Task: estimate the r2SCAN+rVV10 result for Sr4AsPBr2 (#10) (T = 600 K).
Answer: phononic part of the thermal conductivity 0.95 W/m-K, isotopically pure κph 0.95 W/m-K, lattice thermal conductivity at a grain size of 100 nm 0.84 W/m-K, lattice component of thermal diffusivity 0.74 mm²/s, ρc_v 1.29 MJ/(m³ K) and specific-heat-weighted anharmonic phonon linewidth in percent of frequency 5.0

Task: estimate the r2SCAN result for CsTe2O6 (R-3m).
Answer: energy offset between the first and second valence bands 1.72 eV

Q: What does r2SCAN+rVV10 give for a film of Bi2Ru2O7(111) on TiSi(001)?
A: The work of separation is 3.07 J/m², the shortest film–substrate distance is 1.70 Å and the work function of the film minus that of the substrate is -0.243 eV.

Q: What does HSE06 give for ordered Sn0.5Si0.5PbO4 (#65)?
A: The computed electronic band gap is 1.27 eV.

Task: estimate the HSE06 + spin-orbit coupling result for valence-band holes in VAlO4 (#63).
Answer: thermopower S with 1e+18 carriers/cm³ at 300 K 584 uV/K, thermopower S with 1e+19 carriers/cm³ at 300 K 387 uV/K, thermopower S with 1e+20 carriers/cm³ at 300 K 199 uV/K and thermopower S with 1e+21 carriers/cm³ at 300 K 79 uV/K

Q: What does r2SCAN give for Ru2TbP2 (#139)?
A: The 5d-projected electron count per Tb site in the occupied bands is 2.2, the occupied Tb 5d band centre relative to EF is -3.38 eV, the 4d-projected electron count per Ru site in the occupied bands is 7.4, the occupied Ru 4d band centre relative to EF is -3.28 eV, the 3p-projected electron count per P site in the occupied bands is 3.4 and the occupied P 3p band centre relative to EF is -5.53 eV.

Q: What does r2SCAN give for Zn5Au5Cu2 (#12)?
A: The C_abs/V of a small sphere in water (400–700 nm) is 21 μm²/μm³ and the C_abs/V of a small sphere in water (700–1350 nm) is 1.7 μm²/μm³.

Task: estimate the r2SCAN + spin-orbit coupling result for V2ZrF8 (#12).
Answer: mL(V) with the spin axis along [0.24 0 1] -0.028 μ_B and orbital magnetic moment of vanadium with spins along the b axis -0.027 μ_B

Q: What does HSE06+D3(BJ) give for neutral V(Pd) in PdTe4 (#2) (Pd-rich case, periodic cell with 30 atoms) (remark: doubtful: it includes the strain energy of another functional's geometry)?
A: The formation enthalpy is 1.76 eV.

Q: What does AM05 give for Ag4Sr (#139) (+1.6% biaxial strain in (100), no Poisson relaxation)?
A: The N(E) within ~0.2 eV of EF is 0.359 states/eV per atom, the strain-induced change in total energy is 4.990 meV atom⁻¹ and the ⟨σ∥⟩ (tension positive) is 2.030 GPa.

Q: What does r2SCAN give for SnAu2La (#194)?
A: The 5d-projected electron count per La site in the occupied bands is 2.2, the occupied La 5d band centre relative to EF is -2.66 eV, the 4f-projected electron count per La site in the occupied bands is 0.2, the occupied La 4f band centre relative to EF is -2.27 eV, the 5d-projected electron count per Au site in the occupied bands is 9.6 and the occupied Au 5d band centre relative to EF is -4.61 eV.

Task: estimate the r2SCAN+rVV10 result for TiCs2TeSe2 (#63).
Answer: mean atoms-in-molecules (AIM) basin volume for Cs 38.7 Å3, mean atoms-in-molecules (AIM) basin volume for Ti 10.9 Å3, mean atoms-in-molecules (AIM) basin volume for Te 56.1 Å3 and mean atoms-in-molecules (AIM) basin volume for Se 35.8 Å3